DFT results

Crystal & Space group & Case & Functional & Computed direct gap Eg,dir [eV] \\
\hline
BaPbCl4 & P4/mmm & (101) surface, 16.3 Å film & v2-sregTM & 3.626 \\